We ran hybrid DFT (HSE06) on RbK2NaCl4 in P2/m and found that its volume of the unit cell is 248.3 Å³ and its number of atoms in the cell is 8.
When Mn2CoAl in P4mm is calculated with DFT (PBEsol) (remark: doubtful), the unit cell volume (4 atoms) is 45.01 Å³.
When Ac2Pt in Pnma, No. 62 is calculated with DFT (r2SCAN), the conventional cell volume is 427.0 Å³ and the number of formula units Z is 4.
We ran DFT (r2SCAN) on Ni9Pt in Cmmm, No. 65 and found that its unit cell volume (Z = 2) is 221.6 Å³ and its volume per atom is 11.08 Å³.
We ran hybrid DFT (HSE06) on NaBeP in P4/nmm and found that its unit-cell volume is 94.08 Å³ and its number of formula units Z is 2.
When YPd2P2 in P4/mmm, No. 123 is calculated with r2SCAN-L, the unit cell volume is 83.93 Å³ and the number of formula units Z is 1.
When HfTa2 in P-3m1, No. 164 is calculated with DFT (r2SCAN), the unit-cell volume (3 atoms) is 57.90 Å³.
When KAgCl2F in P4/mmm, No. 123 is calculated with DFT (r2SCAN), the unit-cell volume is 111.1 Å³ and the number of formula units Z is 1.